DFT results

We ran DFT-r2SCAN on TiGaSr₂O₆ in Fm3̄m and found that its permittivity at 633 nm (ε1) is 2.5 and its permittivity at 633 nm (ε2) is 0.41.
We ran DFT-r2SCAN on Hf2Ni2Ir4B in I4/mmm and found that its colour CIELAB (L*) is 79, its colour CIELAB (a*) is -2, its colour CIELAB (b*) is 1 and its colour CIELAB (C*) is 2.
When Ba₂Cu₂Cm₂Ti₂O₁₁ in P4/mmm is calculated with r2SCAN+U, the net moment is 0.00 μB per formula unit.
When Ac2AgUS6 in R3 is calculated with r2SCAN+rVV10 shifted to the HSE06 gap, the computed onset above band gap is 0.20 eV, the onset of direct absorption at 10 per μm is 2.71 eV, the direct absorption at 589 nm is 0.00 per μm and the efficiency of an ideal solar cell 0.5 μm thick by direct absorption is 11.6 %.
We ran a dielectric-dependent hybrid + SOC on the LaScO₃–KTaₓNb₁₋ₓO₃ (x = 0.75) heterointerface, coherently strained to (001)-oriented KTa₀.₇₅Nb₀.₂₅O₃ (remark: this method failed a lab check: barrier for electrons) and found that its electron barrier from the first layer into the second is -2.753 eV.
When C₇H₉NO₂ in P1̄ is calculated with r2SCAN+rVV10, the mean Bader basin volume (C) is 9.0 Å³, the mean Bader basin volume (H) is 4.9 Å³, the mean Bader basin volume (O) is 16.1 Å³ and the mean Bader basin volume (N) is 14.0 Å³.
When SrCoO3 in R-3m is calculated with r2SCAN+U, the colour CIELAB (L*) is 76, the colour CIELAB (a*) is -2, the colour CIELAB (b*) is 9 and the colour CIELAB (C*) is 9.
When GaIn₂LiF₆ in Fm3̄m is calculated with DFT-HSE06, the computed least direct gap is 3.80 eV and the computed band gap with spin-orbit coupling is 3.78 eV.